Task: estimate the r2SCAN result for Ti₂MnCo₅B₂ (P4/mbm, no. 127).
Answer: unscreened plasma frequency 2.56 eV, square root of the mean-square Fermi velocity 2.92 ×10⁵ m/s, ρ_0λ product 24.4 ×10⁻¹⁶ Ω m², ω_p,min 1.54 eV, maximum Drude plasma frequency 3.86 eV and ρλ product along the best axis 11.8 ×10⁻¹⁶ Ω m²

Task: estimate the r2SCAN result for Y₄Pd₃Pt (Pm, no. 6).
Answer: unscreened plasma frequency 3.67 eV, square root of the mean-square Fermi velocity 4.23 ×10⁵ m/s, ρ_0λ product 16.3 ×10⁻¹⁶ Ω m², ω_p,min 3.03 eV, maximum Drude plasma frequency 4.15 eV and ρλ product along the best axis 13.1 ×10⁻¹⁶ Ω m²

Q: What does r2SCAN give for Li₄CaYb₂As₂P₂ (Immm, no. 71)?
A: The unscreened plasma frequency is 0.97 eV, the square root of the mean-square Fermi velocity is 1.10 ×10⁵ m/s, the ρ_0λ product is 101 ×10⁻¹⁶ Ω m², the ω_p,min is 0.17 eV, the maximum Drude plasma frequency is 1.54 eV and the ρλ product along the best axis is 53.2 ×10⁻¹⁶ Ω m².

Task: estimate the r2SCAN result for Ca₃Rh₂ (R3̄, no. 148).
Answer: unscreened plasma frequency 1.93 eV, square root of the mean-square Fermi velocity 2.58 ×10⁵ m/s, ρ_0λ product 36.6 ×10⁻¹⁶ Ω m², ω_p,min 1.83 eV, maximum Drude plasma frequency 2.12 eV and ρλ product along the best axis 30.2 ×10⁻¹⁶ Ω m²

Task: estimate the r2SCAN result for Sc7Ge2Te2 (Imm2).
Answer: unscreened plasma frequency 1.32 eV, square root of the mean-square Fermi velocity 1.70 ×10⁵ m/s, ρ_0λ product 54.6 ×10⁻¹⁶ Ω m², ω_p,min 0.99 eV, maximum Drude plasma frequency 1.58 eV and ρλ product along the best axis 44.0 ×10⁻¹⁶ Ω m²

Task: estimate the r²SCAN+rVV10 result for SrAgPb₂Cl₈ (P2/m, no. 10).
Answer: unscreened plasma frequency 1.51 eV, square root of the mean-square Fermi velocity 3.44 ×10⁵ m/s, ρ_0λ product 75.3 ×10⁻¹⁶ Ω m², ω_p,min 0.18 eV, maximum Drude plasma frequency 2.60 eV and ρλ product along the best axis 25.6 ×10⁻¹⁶ Ω m²

Task: estimate the r²SCAN+rVV10 result for Ti₂IrSe₆ (C2/m, no. 12).
Answer: unscreened plasma frequency 2.14 eV, square root of the mean-square Fermi velocity 4.08 ×10⁵ m/s, ρ_0λ product 49.5 ×10⁻¹⁶ Ω m², ω_p,min 0.56 eV, maximum Drude plasma frequency 3.60 eV and ρλ product along the best axis 18.0 ×10⁻¹⁶ Ω m²

Q: What does r2SCAN give for BaAg₂Zn₅ (Immm, no. 71)?
A: The unscreened plasma frequency is 5.21 eV, the square root of the mean-square Fermi velocity is 6.66 ×10⁵ m/s, the ρ_0λ product is 13.4 ×10⁻¹⁶ Ω m², the ω_p,min is 4.40 eV, the maximum Drude plasma frequency is 5.73 eV and the ρλ product along the best axis is 10.6 ×10⁻¹⁶ Ω m².

Task: estimate the r2SCAN result for Sc₂PdZn₆ (C2/m, no. 12).
Answer: unscreened plasma frequency 4.00 eV, square root of the mean-square Fermi velocity 4.79 ×10⁵ m/s, ρ_0λ product 15.7 ×10⁻¹⁶ Ω m², ω_p,min 3.41 eV, maximum Drude plasma frequency 4.54 eV and ρλ product along the best axis 12.2 ×10⁻¹⁶ Ω m²

Task: estimate the r2SCAN result for Sc₅Al₂Te₂ (Cmce, no. 64).
Answer: unscreened plasma frequency 1.73 eV, square root of the mean-square Fermi velocity 1.77 ×10⁵ m/s, ρ_0λ product 31.5 ×10⁻¹⁶ Ω m², ω_p,min 1.38 eV, maximum Drude plasma frequency 1.92 eV and ρλ product along the best axis 25.5 ×10⁻¹⁶ Ω m²

Q: What does r2SCAN give for FeRu₃Si₂ (P4/mmm, no. 123)?
A: The unscreened plasma frequency is 4.69 eV, the square root of the mean-square Fermi velocity is 5.91 ×10⁵ m/s, the ρ_0λ product is 14.9 ×10⁻¹⁶ Ω m², the ω_p,min is 1.94 eV, the maximum Drude plasma frequency is 5.57 eV and the ρλ product along the best axis is 10.5 ×10⁻¹⁶ Ω m².

Q: What does r2SCAN give for CeAg₂Ge₂ (I4/mmm, no. 139)?
A: The unscreened plasma frequency is 3.79 eV, the square root of the mean-square Fermi velocity is 6.46 ×10⁵ m/s, the ρ_0λ product is 23.5 ×10⁻¹⁶ Ω m², the ω_p,min is 3.44 eV, the maximum Drude plasma frequency is 3.95 eV and the ρλ product along the best axis is 22.8 ×10⁻¹⁶ Ω m².

Q: What does r2SCAN give for MgPdSn₂ (P2₁/m, no. 11)?
A: The unscreened plasma frequency is 5.33 eV, the square root of the mean-square Fermi velocity is 8.69 ×10⁵ m/s, the ρ_0λ product is 15.9 ×10⁻¹⁶ Ω m², the ω_p,min is 4.31 eV, the maximum Drude plasma frequency is 5.87 eV and the ρλ product along the best axis is 13.5 ×10⁻¹⁶ Ω m².

Q: What does r²SCAN+rVV10 give for Na2In2As3 (C2/m)?
A: The unscreened plasma frequency is 0.89 eV, the square root of the mean-square Fermi velocity is 2.27 ×10⁵ m/s, the ρ_0λ product is 171 ×10⁻¹⁶ Ω m², the ω_p,min is 0.25 eV, the maximum Drude plasma frequency is 1.30 eV and the ρλ product along the best axis is 79.4 ×10⁻¹⁶ Ω m².

Q: What does r2SCAN give for HfPd₅Sn (P4/mmm, no. 123)?
A: The unscreened plasma frequency is 2.88 eV, the square root of the mean-square Fermi velocity is 5.19 ×10⁵ m/s, the ρ_0λ product is 36.2 ×10⁻¹⁶ Ω m², the ω_p,min is 2.79 eV, the maximum Drude plasma frequency is 2.92 eV and the ρλ product along the best axis is 34.9 ×10⁻¹⁶ Ω m².

Task: estimate the r2SCAN result for KRa₄F₁₀ (I4/m, no. 87).
Answer: unscreened plasma frequency 0.42 eV, square root of the mean-square Fermi velocity 0.31 ×10⁵ m/s, ρ_0λ product 94.7 ×10⁻¹⁶ Ω m², ω_p,min 0.39 eV, maximum Drude plasma frequency 0.46 eV and ρλ product along the best axis 82.0 ×10⁻¹⁶ Ω m²

Q: What does r2SCAN give for Mg₂Ag₃Zn₃ (Pmmm, no. 47)?
A: The unscreened plasma frequency is 8.06 eV, the square root of the mean-square Fermi velocity is 12.9 ×10⁵ m/s, the ρ_0λ product is 10.2 ×10⁻¹⁶ Ω m², the ω_p,min is 7.74 eV, the maximum Drude plasma frequency is 8.27 eV and the ρλ product along the best axis is 9.61 ×10⁻¹⁶ Ω m².

Q: What does r²SCAN+rVV10 give for Y₄GeSb₂Te (P2/m, no. 10)?
A: The unscreened plasma frequency is 1.99 eV, the square root of the mean-square Fermi velocity is 5.43 ×10⁵ m/s, the ρ_0λ product is 71.3 ×10⁻¹⁶ Ω m², the ω_p,min is 1.84 eV, the maximum Drude plasma frequency is 2.26 eV and the ρλ product along the best axis is 62.9 ×10⁻¹⁶ Ω m².

Q: What does r2SCAN give for ZrCo6Zn6 (Immm)?
A: The unscreened plasma frequency is 3.21 eV, the square root of the mean-square Fermi velocity is 3.71 ×10⁵ m/s, the ρ_0λ product is 19.6 ×10⁻¹⁶ Ω m², the ω_p,min is 2.98 eV, the maximum Drude plasma frequency is 3.43 eV and the ρλ product along the best axis is 18.2 ×10⁻¹⁶ Ω m².

Q: What does r²SCAN+rVV10 give for Bi10Te3 (R-3m)?
A: The unscreened plasma frequency is 1.19 eV, the square root of the mean-square Fermi velocity is 5.64 ×10⁵ m/s, the ρ_0λ product is 208 ×10⁻¹⁶ Ω m², the ω_p,min is 0.77 eV, the maximum Drude plasma frequency is 1.36 eV and the ρλ product along the best axis is 164 ×10⁻¹⁶ Ω m².

Task: estimate the r2SCAN result for K3Ba2CeO6 (C2/m).
Answer: unscreened plasma frequency 0.69 eV, square root of the mean-square Fermi velocity 0.61 ×10⁵ m/s, ρ_0λ product 69.9 ×10⁻¹⁶ Ω m², ω_p,min 0.38 eV, maximum Drude plasma frequency 0.95 eV and ρλ product along the best axis 40.2 ×10⁻¹⁶ Ω m²

Task: estimate the r²SCAN+rVV10 result for CaNi₄Bi₁₂ (Im3̄, no. 204).
Answer: unscreened plasma frequency 3.44 eV, square root of the mean-square Fermi velocity 4.70 ×10⁵ m/s and ρ_0λ product 21.6 ×10⁻¹⁶ Ω m²

Task: estimate the r2SCAN result for Ti₄Mo₂Ga₃C₃ (C2/c, no. 15).
Answer: unscreened plasma frequency 2.73 eV, square root of the mean-square Fermi velocity 3.44 ×10⁵ m/s, ρ_0λ product 24.9 ×10⁻¹⁶ Ω m², ω_p,min 1.74 eV, maximum Drude plasma frequency 3.22 eV and ρλ product along the best axis 18.5 ×10⁻¹⁶ Ω m²

Task: estimate the r2SCAN result for Mg₆ZnSn (Amm2, no. 38).
Answer: unscreened plasma frequency 5.98 eV, square root of the mean-square Fermi velocity 8.82 ×10⁵ m/s, ρ_0λ product 12.9 ×10⁻¹⁶ Ω m², ω_p,min 5.87 eV, maximum Drude plasma frequency 6.17 eV and ρλ product along the best axis 12.5 ×10⁻¹⁶ Ω m²

Q: What does r2SCAN give for Sc₃AgZn₈ (R3m, no. 160)?
A: The unscreened plasma frequency is 3.17 eV, the square root of the mean-square Fermi velocity is 3.65 ×10⁵ m/s, the ρ_0λ product is 19.0 ×10⁻¹⁶ Ω m², the ω_p,min is 2.75 eV, the maximum Drude plasma frequency is 3.37 eV and the ρλ product along the best axis is 16.6 ×10⁻¹⁶ Ω m².

Task: estimate the r2SCAN result for PuPd6Hg (P4/mmm).
Answer: unscreened plasma frequency 3.71 eV, square root of the mean-square Fermi velocity 5.19 ×10⁵ m/s, ρ_0λ product 19.8 ×10⁻¹⁶ Ω m², ω_p,min 2.93 eV, maximum Drude plasma frequency 4.05 eV and ρλ product along the best axis 16.8 ×10⁻¹⁶ Ω m²

Task: estimate the r2SCAN result for Ti₆In₂CO (Fm3̄m, no. 225).
Answer: unscreened plasma frequency 1.04 eV, square root of the mean-square Fermi velocity 1.21 ×10⁵ m/s and ρ_0λ product 60.4 ×10⁻¹⁶ Ω m²

Q: What does r2SCAN give for La₂RuIn₃ (P6₃/mmc, no. 194)?
A: The unscreened plasma frequency is 2.50 eV, the square root of the mean-square Fermi velocity is 4.51 ×10⁵ m/s, the ρ_0λ product is 37.2 ×10⁻¹⁶ Ω m², the ω_p,min is 1.98 eV, the maximum Drude plasma frequency is 2.72 eV and the ρλ product along the best axis is 32.9 ×10⁻¹⁶ Ω m².

Task: estimate the r2SCAN result for Y₁₁Ni₄Zn₉ (Cmmm, no. 65).
Answer: unscreened plasma frequency 2.55 eV, square root of the mean-square Fermi velocity 2.68 ×10⁵ m/s, ρ_0λ product 23.3 ×10⁻¹⁶ Ω m², ω_p,min 1.72 eV, maximum Drude plasma frequency 3.68 eV and ρλ product along the best axis 13.4 ×10⁻¹⁶ Ω m²

Q: What does r2SCAN give for Cu₄Au₂Al (Cmmm, no. 65)?
A: The unscreened plasma frequency is 6.45 eV, the square root of the mean-square Fermi velocity is 8.37 ×10⁵ m/s, the ρ_0λ product is 10.6 ×10⁻¹⁶ Ω m², the ω_p,min is 5.69 eV, the maximum Drude plasma frequency is 7.16 eV and the ρλ product along the best axis is 8.97 ×10⁻¹⁶ Ω m².

Task: estimate the r2SCAN result for CaIrPtGe2 (P4/nmm).
Answer: unscreened plasma frequency 4.22 eV, square root of the mean-square Fermi velocity 5.85 ×10⁵ m/s, ρ_0λ product 17.4 ×10⁻¹⁶ Ω m², ω_p,min 2.93 eV, maximum Drude plasma frequency 4.74 eV and ρλ product along the best axis 13.7 ×10⁻¹⁶ Ω m²

Q: What does r2SCAN give for LiSc₃Ru₂ (P4/mmm, no. 123)?
A: The unscreened plasma frequency is 4.45 eV, the square root of the mean-square Fermi velocity is 5.40 ×10⁵ m/s, the ρ_0λ product is 14.4 ×10⁻¹⁶ Ω m², the ω_p,min is 3.89 eV, the maximum Drude plasma frequency is 5.40 eV and the ρλ product along the best axis is 10.4 ×10⁻¹⁶ Ω m².